Computed values

DFT (r2SCAN) run on Gd3Sb5O12 (I-43m) finished: magnitude of the Gd spin magnetic moment with spin-orbit coupling = 6.83 μ_B, total spin moment (SOC included) = 6.97 μB per formula unit
DFT (r2SCAN) run on AgBi2F8 (C2/m) finished: magnitude of the Ag spin magnetic moment with spin-orbit coupling = 0.55 μ_B
DFT (r2SCAN) run on BiCu3O4 (Pm-3n) finished: magnitude of the Cu spin magnetic moment with spin-orbit coupling = 0.38 μ_B
DFT (r2SCAN) run on Am(BF4)3 (P6_3/m) finished: magnitude of the Am spin magnetic moment with spin-orbit coupling = 5.35 μ_B, total spin moment (SOC included) = 5.83 μB per formula unit
DFT (r2SCAN) run on GdAu2Zn3 (P6/mmm) finished: magnitude of the Gd spin magnetic moment with spin-orbit coupling = 7.09 μ_B, total spin moment (SOC included) = 7.34 μB per formula unit
DFT (r2SCAN) run on Hf2VGa2 (P4/mbm) finished: magnitude of the V spin magnetic moment with spin-orbit coupling = 2.17 μ_B
DFT (r2SCAN) run on RaEuF5 (C2/c) finished: magnitude of the Eu spin magnetic moment with spin-orbit coupling = 5.87 μ_B
r²SCAN+U+rVV10 run on CsTlCoCl4 (P2_1/m) finished: magnitude of the Co spin magnetic moment with spin-orbit coupling = 2.56 μ_B
DFT (r2SCAN) run on PaTi4S8 (R-3m) finished: magnitude of the Pa spin magnetic moment with spin-orbit coupling = 0.21 μ_B, magnitude of the Ti spin magnetic moment with spin-orbit coupling = 0.39 μ_B, total spin moment (SOC included) = 1.28 μB per formula unit
DFT (r2SCAN) run on Pb2CdNpO6 (P2_1/c) finished: magnitude of the Np spin magnetic moment with spin-orbit coupling = 0.91 μ_B
DFT (r2SCAN) run on GdPt2AlSi (P4/nmm) finished: magnitude of the Gd spin magnetic moment with spin-orbit coupling = 7.10 μ_B
r²SCAN+rVV10 run on Ba2LaNpS6 (P21/c) finished: magnitude of the Np spin magnetic moment with spin-orbit coupling = 2.13 μ_B